Computed values

[r2SCAN meta-GGA] CuDy₃S₇Sn (P6₃): strongest infrared line = 203 cm-1, strongest infrared line's intensity = 1107 km/mol, total infrared intensity = 4552 km/mol, highest polar longitudinal frequency = 398 cm-1
[r2SCAN meta-GGA] CaSiN2 (I-42d): strongest infrared line = 695 cm-1, strongest infrared line's intensity = 1294 km/mol, total infrared intensity = 4696 km/mol, highest polar longitudinal frequency = 1020 cm-1
[r²SCAN and HSE06] La3AlVS7 (P63): strongest infrared line = 247 cm-1, strongest infrared line's intensity = 1312 km/mol, total infrared intensity = 5552 km/mol, highest polar longitudinal frequency = 490 cm-1
[PBEsol+U] rhombohedral chromium sesquisulfide: strongest infrared line = 367 cm-1, strongest infrared line's intensity = 826 km/mol, total infrared intensity = 1524 km/mol, highest polar longitudinal frequency = 391 cm-1
[r²SCAN+U+rVV10 and HSE06] F₈In₂Mn₃ (C2/m): strongest infrared line = 326 cm-1, strongest infrared line's intensity = 867 km/mol, total infrared intensity = 3477 km/mol, highest polar longitudinal frequency = 441 cm-1
[r2SCAN meta-GGA] rubidium hexacyanocobaltate(III) (Rb₃Co(CN)₆) (P2₁/c): strongest infrared line = 2170 cm-1, strongest infrared line's intensity = 354 km/mol, total infrared intensity = 1793 km/mol, highest polar longitudinal frequency = 2176 cm-1
[r²SCAN+U and HSE06] BaFe₂La₂O₇ (I4/mmm): strongest infrared line = 309 cm-1, strongest infrared line's intensity = 4268 km/mol, total infrared intensity = 12453 km/mol, highest polar longitudinal frequency = 655 cm-1
[r2SCAN meta-GGA] SmNbO4 (C2/c): strongest infrared line = 593 cm-1, strongest infrared line's intensity = 1609 km/mol, total infrared intensity = 6514 km/mol, highest polar longitudinal frequency = 839 cm-1
[r2SCAN meta-GGA] Ti2FePtSb2 (I-42d): strongest infrared line = 282 cm-1, strongest infrared line's intensity = 1460 km/mol, total infrared intensity = 4521 km/mol, highest polar longitudinal frequency = 326 cm-1
[r2SCAN meta-GGA] GeO₅Sc₂ (C2/c): strongest infrared line = 414 cm-1, strongest infrared line's intensity = 490 km/mol, total infrared intensity = 7393 km/mol, highest polar longitudinal frequency = 871 cm-1
[r²SCAN+U and HSE06] CuCr4TiSe8 (F-43m): strongest infrared line = 252 cm-1, strongest infrared line's intensity = 1707 km/mol, total infrared intensity = 4350 km/mol, highest polar longitudinal frequency = 306 cm-1
[r2SCAN meta-GGA] LaAgW2O8 (P-1): strongest infrared line = 566 cm-1, strongest infrared line's intensity = 2676 km/mol, total infrared intensity = 11068 km/mol, highest polar longitudinal frequency = 917 cm-1
[r2SCAN meta-GGA] BeGeN2 (Pna21): strongest infrared line = 677 cm-1, strongest infrared line's intensity = 848 km/mol, total infrared intensity = 3907 km/mol, highest polar longitudinal frequency = 933 cm-1
[r²SCAN+rVV10 and r²SCAN] Cu(C4H4N2)(SCN) (P21): strongest infrared line = 2133 cm-1, strongest infrared line's intensity = 407 km/mol, total infrared intensity = 1105 km/mol, highest polar longitudinal frequency = 3210 cm-1
[r²SCAN and HSE06] manganese(II) dicyanamide (MnC₄N₆) (P4₂/mnm): strongest infrared line = 2246 cm-1, strongest infrared line's intensity = 5489 km/mol, total infrared intensity = 7750 km/mol, highest polar longitudinal frequency = 2342 cm-1
[r2SCAN meta-GGA] KO₂Y (R3̄m): strongest infrared line = 260 cm-1, strongest infrared line's intensity = 2009 km/mol, total infrared intensity = 2595 km/mol, highest polar longitudinal frequency = 543 cm-1